First-principles data

At the BEEF-vdW level, Al5Sb3As2 (space group Cm) shows a cell volume V of 552.6 Å³ and a number of formula units Z of 2. At the SevenNet-l3i5 (machine-learned potential) level, NbAgO₂S (space group Ima2) shows a cell volume V (20 atoms) of 335.6 Å³. At the PBEsol level, Zr₃MgC₂ (space group P6₃/mmc) shows a cell volume V (12 atoms) of 201.1 Å³. At the r2SCAN+U level, Sr2NiPtO6 (space group P21/c) shows a cell volume V (20 atoms) of 245.2 Å³.